{"formula": "cubic CoNi₇", "sg": "Fm-3m", "xc": "r2SCAN", "average phonon frequency of the Co atoms [cm^-1]": 214, "average phonon frequency of the Ni atoms [cm^-1]": 213}
{"formula": "orthorhombic ZrSe₃", "sg": "Cmcm", "xc": "r²SCAN + SOC", "remark": "The undoped crystal's own electrons and holes change the coefficient by 10 μV/K or more up to 10¹⁹ per cm³ at 600 K and up to 10²⁰ at 900 K, and the second set's often at heavier doping and lower temperature too. Those values, of which some even have their sign reversed, hang on the gap, and on giving electrons and holes the same relaxation time. r2SCAN usually makes a gap too narrow", "ratio of a-axis electrical conductivity to relaxation time at 300 K without doping [×10¹⁸ per Ω m s]": 0.00039, "ratio of a-axis electrical conductivity to relaxation time at 600 K without doping [×10¹⁸ per Ω m s]": 0.19, "ratio of a-axis electrical conductivity to relaxation time at 900 K without doping [×10¹⁸ per Ω m s]": 1.9, "σb/τ (undoped, 300 K) [×10¹⁸ per Ω m s]": 3.2e-05, "σb/τ (undoped, 600 K) [×10¹⁸ per Ω m s]": 0.0085, "σb/τ (undoped, 900 K) [×10¹⁸ per Ω m s]": 0.060}
{"formula": "rhombohedral NiS₂", "sg": "R-3m", "xc": "r²SCAN+rVV10", "electron DOS effective mass [m_0]": 1.7, "electron effective density of states (Nc) at 300 K [cm⁻³]": 5.7e+19, "energy distance from the lowest conduction band to the next [eV]": 1.00, "hole effective mass [m_0]": 0.60, "hole density-of-states effective mass [m_0]": 2.9, "valence band effective density of states Nv at 300 K [cm⁻³]": 1.2e+20}
{"formula": "Ag2PdF4", "sg": "P21/c", "xc": "r²SCAN shifted to the HSE06 gap", "static refractive index n(0)": 1.91, "electronic part of the relative permittivity (εel)": 3.65, "index of refraction at 589 nm": 1.98, "zero-frequency electronic birefringence Δn(0)": 0.126, "birefringence Δn at 589 nm": 0.154, "Vd": 16}
{"formula": "ZrPdAl", "sg": "Pnma", "xc": "r2SCAN", "(ρλ)_max (worst transport axis) [×10⁻¹⁶ Ω m²]": 29.5, "spin polarization of the current [%]": -20}
{"formula": "MgInZrN3", "sg": "Pmma", "xc": "r2SCAN", "mean atomic volume [Å³ per atom]": 12}
{"formula": "hexagonal HfTe₂", "sg": "P6₃mc", "xc": "r²SCAN+rVV10", "mean atomic volume [Å³ per atom]": 31}
{"formula": "In4Se3S", "sg": "P63mc", "xc": "r²SCAN+rVV10", "occupied S 3p band center relative to the valence band maximum [eV]": -3.12}
{"formula": "BaAu2GeS4", "sg": "C2221", "case": "(001) surface, ending in half a plane of Ba over S", "xc": "r2SCAN", "azimuthally averaged tensile surface stress [N/m]": 0.1}
{"formula": "Pd", "sg": "Fm-3m", "case": "dilute Si solute", "xc": "r2SCAN", "remark": "it replaces Pd", "dissolution energy from the elemental solute [eV]": -1.72, "E_sol at the solubility limit [eV]": 0.77, "ΔV on adding the solute [Å³ per solute atom]": -3.9}
{"formula": "trigonal ordered W₀.₅Mo₀.₅Se₁.₅S₀.₅", "sg": "P3m1", "xc": "r²SCAN shifted to the HSE06 gap + SOC", "calculated absorption edge offset above Eg [eV]": 0.80, "threshold energy for direct absorption of 10 per micrometer [eV]": 2.12, "direct absorption coefficient at 589 nm [per μm]": 9.6, "photovoltaic efficiency limit of a 0.5 μm film from direct optical transitions [%]": 12.8}
{"formula": "trigonal Zr₃S₅Te", "sg": "P3m1", "case": "uniaxially strained by -1.5% along [11-20]", "xc": "rVV10", "DOS near EF (about ±0.2 eV) [states/eV per atom]": 0.239, "strain energy per atom [meV/atom]": 1.701, "uniaxial stress (tension positive) [GPa]": -1.462}
{"formula": "orthorhombic NiB₄O₇", "sg": "Cmcm", "xc": "r²SCAN+U and HSE06", "static dielectric constant κ": 7}
{"formula": "triclinic (BF₃)(CF₄)₂(ClO₂F)", "sg": "P1", "xc": "r²SCAN+rVV10", "E_f [eV atom⁻¹]": -1.9}
{"formula": "tetragonal Cu₂CdGeSe₄", "case": "copper vacancy (V_{Cu}), in the growth limit that most favours this defect", "xc": "r²SCAN with HSE06 band edges", "ΔHf (EF = E_VBM + Eg/2) [eV]": 0.27}
{"formula": "monoclinic Fe(SeO₃)F", "sg": "P2₁/c", "xc": "HSE06", "electronic part of the relative permittivity (εel)": 3.76, "refractive index (RI)": 1.94, "birefringence magnitude": 0.204, "normal-incidence reflectance below the band gap": 0.102, "electronic polarizability volume [Å³ per formula unit]": 8.87}